Simulation summary

Calculations on C28H18Br4CoF2N2O2 in C2 with r2SCAN+rVV10 shifted to the HSE06 gap yield a static refractive index n(0) of 1.82, an electronic dielectric constant of 3.32, an index of refraction n for 589 nm light of 1.87, an optical birefringence (λ → ∞) of 0.271, a birefringence (λ = 589 nm) of 0.308 and an Abbe number (νd) of 20.

Calculations on BaAgTeBr in P4/nmm with r2SCAN+rVV10 shifted to the HSE06 gap yield a static refractive index n(0) of 2.52, an electronic dielectric constant of 6.33, an index of refraction n for 589 nm light of 2.76, an optical birefringence (λ → ∞) of 0.165, a birefringence (λ = 589 nm) of 0.248 and a direct-transition absorption onset at α = 1 × 10⁴ cm⁻¹ of 2.62 eV.

With r2SCAN+U shifted to the HSE06 gap, we obtain for ScCrAsO6 in P42nm a static refractive index n(0) of 2.44, an electronic dielectric constant of 5.93, an index of refraction n for 589 nm light of 2.88, an optical birefringence (λ → ∞) of 0.003, a birefringence (λ = 589 nm) of 0.346 and a direct-transition absorption onset at α = 1 × 10⁴ cm⁻¹ of 1.68 eV.

Calculations on ZnGa2Po4 in P-42m with r2SCAN+rVV10 shifted to the HSE06 gap yield a static refractive index n(0) of 3.62, an electronic dielectric constant of 13.1, an index of refraction n for 589 nm light of 4.04, an optical birefringence (λ → ∞) of 0.005, a birefringence (λ = 589 nm) of 0.454 and a direct-transition absorption onset at α = 1 × 10⁴ cm⁻¹ of 0.61 eV.

Calculations on Rb3Mg2I2Br5 in I4/mmm with r2SCAN+rVV10 shifted to the HSE06 gap yield a static refractive index n(0) of 1.80, an electronic dielectric constant of 3.25, an index of refraction n for 589 nm light of 1.84, an optical birefringence (λ → ∞) of 0.020, a birefringence (λ = 589 nm) of 0.024 and an Abbe number (νd) of 30.

Calculations on Rb2USi3O9 in P63/m with r2SCAN+U shifted to the HSE06 gap yield a static refractive index n(0) of 1.62, an electronic dielectric constant of 2.64, an index of refraction n for 589 nm light of 1.64, an optical birefringence (λ → ∞) of 0.019, a birefringence (λ = 589 nm) of 0.021 and an Abbe number (νd) of 60.

Calculations on Rb2IrBr2F4 in I4/mmm with r2SCAN shifted to the HSE06 gap yield a static refractive index n(0) of 1.73, an electronic dielectric constant of 3.00, an index of refraction n for 589 nm light of 1.78, an optical birefringence (λ → ∞) of 0.258, a birefringence (λ = 589 nm) of 0.287 and a direct-transition absorption onset at α = 1 × 10⁴ cm⁻¹ of 4.92 eV.

With r2SCAN shifted to the HSE06 gap, we obtain for AgZnScCl6 in P-31c a static refractive index n(0) of 1.89, an electronic dielectric constant of 3.57, an index of refraction n for 589 nm light of 1.93, an optical birefringence (λ → ∞) of 0.016, a birefringence (λ = 589 nm) of 0.017 and an Abbe number (νd) of 29.

With r2SCAN+rVV10 shifted to the HSE06 gap, we obtain for AgPS3 in P42/mnm a static refractive index n(0) of 2.35, an electronic dielectric constant of 5.52, an index of refraction n for 589 nm light of 2.49, an optical birefringence (λ → ∞) of 0.216, a birefringence (λ = 589 nm) of 0.264 and a direct-transition absorption onset at α = 1 × 10⁴ cm⁻¹ of 3.02 eV.

Calculations on Cs2PtI4Br2 in I4/mmm with r2SCAN+rVV10 shifted to the HSE06 gap yield a static refractive index n(0) of 2.30, an electronic dielectric constant of 5.31, an index of refraction n for 589 nm light of 2.86, an optical birefringence (λ → ∞) of 0.237, a birefringence (λ = 589 nm) of 0.625 and a direct-transition absorption onset at α = 1 × 10⁴ cm⁻¹ of 1.87 eV.

Calculations on C13H13NO3S in P21 with r2SCAN+rVV10 shifted to the HSE06 gap yield a static refractive index n(0) of 1.75, an electronic dielectric constant of 3.05, an index of refraction n for 589 nm light of 1.79, an optical birefringence (λ → ∞) of 0.069, a birefringence (λ = 589 nm) of 0.078 and an Abbe number (νd) of 25.

With r2SCAN shifted to the HSE06 gap, we obtain for Tl4Zn3F10 in I4/mmm a static refractive index n(0) of 1.84, an electronic dielectric constant of 3.40, an index of refraction n for 589 nm light of 1.88, an optical birefringence (λ → ∞) of 0.003, a birefringence (λ = 589 nm) of 0.004 and an Abbe number (νd) of 29.

Calculations on Na2C2O4N8·3H2O in C2 with r2SCAN shifted to the HSE06 gap yield a static refractive index n(0) of 1.77, an electronic dielectric constant of 3.12, an index of refraction n for 589 nm light of 1.86, an optical birefringence (λ → ∞) of 0.671, a birefringence (λ = 589 nm) of 0.823 and an Abbe number (νd) of 9.1.

Calculations on CuGa3As2Te2 in P-4m2 with r2SCAN+rVV10 shifted to the HSE06 gap yield a static refractive index n(0) of 3.29, an electronic dielectric constant of 10.8, an index of refraction n for 589 nm light of 3.71, an optical birefringence (λ → ∞) of 0.093, a birefringence (λ = 589 nm) of 0.583 and a direct-transition absorption onset at α = 1 × 10⁴ cm⁻¹ of 1.01 eV.

Calculations on LaCmCl6 in P-6 with r2SCAN+rVV10 shifted to the HSE06 gap yield a static refractive index n(0) of 1.89, an electronic dielectric constant of 3.58, an index of refraction n for 589 nm light of 1.92, an optical birefringence (λ → ∞) of 0.038, a birefringence (λ = 589 nm) of 0.040 and an Abbe number (νd) of 43.

Calculations on DyYS2Br2 in Pmm2 with r2SCAN+rVV10 shifted to the HSE06 gap yield a static refractive index n(0) of 2.11, an electronic dielectric constant of 4.46, an index of refraction n for 589 nm light of 2.20, an optical birefringence (λ → ∞) of 0.112, a birefringence (λ = 589 nm) of 0.148 and an Abbe number (νd) of 18.

With r2SCAN+U shifted to the HSE06 gap, we obtain for Mg30ZnNiO32 in P4/mmm a static refractive index n(0) of 1.70, an electronic dielectric constant of 2.88, an index of refraction n for 589 nm light of 1.71, an optical birefringence (λ → ∞) of 0.000, a birefringence (λ = 589 nm) of 0.000 and an Abbe number (νd) of 67.

Calculations on Rb3BrCl2 in Immm with r2SCAN+rVV10 shifted to the HSE06 gap yield a static refractive index n(0) of 1.57, an electronic dielectric constant of 2.45, an index of refraction n for 589 nm light of 1.58, an optical birefringence (λ → ∞) of 0.001, a birefringence (λ = 589 nm) of 0.001 and an Abbe number (νd) of 45.

Calculations on Cs2NaCoF6 in C2/m with r2SCAN+U shifted to the HSE06 gap yield a static refractive index n(0) of 1.54, an electronic dielectric constant of 2.36, an index of refraction n for 589 nm light of 1.55, an optical birefringence (λ → ∞) of 0.008, a birefringence (λ = 589 nm) of 0.009 and an Abbe number (νd) of 46.

With r2SCAN+rVV10 shifted to the HSE06 gap, we obtain for K2NaAgSe2 in Ibam a static refractive index n(0) of 2.14, an electronic dielectric constant of 4.56, an index of refraction n for 589 nm light of 2.33, an optical birefringence (λ → ∞) of 0.026, a birefringence (λ = 589 nm) of 0.041 and a direct-transition absorption onset at α = 1 × 10⁴ cm⁻¹ of 2.26 eV.

Calculations on Na2NpMoO6 in P21/c with r2SCAN shifted to the HSE06 gap yield a static refractive index n(0) of 2.60, an electronic dielectric constant of 6.76, an index of refraction n for 589 nm light of 3.45, an optical birefringence (λ → ∞) of 0.085, a birefringence (λ = 589 nm) of 1.200 and a direct-transition absorption onset at α = 1 × 10⁴ cm⁻¹ of 1.74 eV.

Calculations on Rb7K5O6 in Amm2 with r2SCAN+rVV10 shifted to the HSE06 gap yield a static refractive index n(0) of 1.75, an electronic dielectric constant of 3.06, an index of refraction n for 589 nm light of 1.98, an optical birefringence (λ → ∞) of 0.067, a birefringence (λ = 589 nm) of 0.242 and a direct-transition absorption onset at α = 1 × 10⁴ cm⁻¹ of 2.08 eV.

Calculations on Cs2TlVOF5 in I4mm with r2SCAN+U shifted to the HSE06 gap yield a static refractive index n(0) of 1.67, an electronic dielectric constant of 2.80, an index of refraction n for 589 nm light of 1.70, an optical birefringence (λ → ∞) of 0.126, a birefringence (λ = 589 nm) of 0.137 and an Abbe number (νd) of 45.

Calculations on SrLaTa2O3N3 in P1 with r2SCAN shifted to the HSE06 gap yield a static refractive index n(0) of 2.59, an electronic dielectric constant of 6.68, an index of refraction n for 589 nm light of 2.80, an optical birefringence (λ → ∞) of 0.340, a birefringence (λ = 589 nm) of 0.478 and a direct-transition absorption onset at α = 1 × 10⁴ cm⁻¹ of 2.38 eV.

With r2SCAN+rVV10 shifted to the HSE06 gap, we obtain for Ba2CdAsP in Cmc21 a static refractive index n(0) of 3.01, an electronic dielectric constant of 9.05, an index of refraction n for 589 nm light of 3.66, an optical birefringence (λ → ∞) of 0.034, a birefringence (λ = 589 nm) of 0.136 and a direct-transition absorption onset at α = 1 × 10⁴ cm⁻¹ of 1.42 eV.

Calculations on K2Cu4Sc4S9 in C2/m with r2SCAN shifted to the HSE06 gap yield a static refractive index n(0) of 2.65, an electronic dielectric constant of 7.01, an index of refraction n for 589 nm light of 2.97, an optical birefringence (λ → ∞) of 0.137, a birefringence (λ = 589 nm) of 0.197 and a direct-transition absorption onset at α = 1 × 10⁴ cm⁻¹ of 2.15 eV.

Calculations on CaYMo2O6 in Pm with r2SCAN+U shifted to the HSE06 gap yield a static refractive index n(0) of 2.32, an electronic dielectric constant of 5.38, an index of refraction n for 589 nm light of 2.22, an optical birefringence (λ → ∞) of 0.240, a birefringence (λ = 589 nm) of 0.679 and a direct-transition absorption onset at α = 1 × 10⁴ cm⁻¹ of 1.54 eV.

Calculations on CsAuBr2F in I4/mmm with r2SCAN+rVV10 shifted to the HSE06 gap yield a static refractive index n(0) of 4.97, an electronic dielectric constant of 24.7, an optical birefringence (λ → ∞) of 4.133, a birefringence (λ = 589 nm) of 1.117, a direct-transition absorption onset at α = 1 × 10⁴ cm⁻¹ of 0.45 eV and a calculated excess of the optical onset over the energy gap of 0.02 eV.

Calculations on Ag3SiP7 in P21/m with r2SCAN shifted to the HSE06 gap yield a static refractive index n(0) of 3.69, an electronic dielectric constant of 13.6, an index of refraction n for 589 nm light of 4.75, an optical birefringence (λ → ∞) of 0.281, a birefringence (λ = 589 nm) of 0.836 and a direct-transition absorption onset at α = 1 × 10⁴ cm⁻¹ of 1.43 eV.

With r2SCAN shifted to the HSE06 gap, we obtain for AgCu2TaS4 in I-42m a static refractive index n(0) of 2.93, an electronic dielectric constant of 8.61, an index of refraction n for 589 nm light of 3.54, an optical birefringence (λ → ∞) of 0.154, a birefringence (λ = 589 nm) of 0.503 and a direct-transition absorption onset at α = 1 × 10⁴ cm⁻¹ of 1.83 eV.

Calculations on KOsO4 in I41/a with r2SCAN shifted to the HSE06 gap yield a static refractive index n(0) of 1.94, an electronic dielectric constant of 3.75, an index of refraction n for 589 nm light of 1.95, an optical birefringence (λ → ∞) of 0.056, a birefringence (λ = 589 nm) of 0.143 and a direct-transition absorption onset at α = 1 × 10⁴ cm⁻¹ of 1.95 eV.

Calculations on Rb2ZrBr4F2 in C2/m with r2SCAN+rVV10 shifted to the HSE06 gap yield a static refractive index n(0) of 1.76, an electronic dielectric constant of 3.09, an index of refraction n for 589 nm light of 1.80, an optical birefringence (λ → ∞) of 0.148, a birefringence (λ = 589 nm) of 0.179 and an Abbe number (νd) of 24.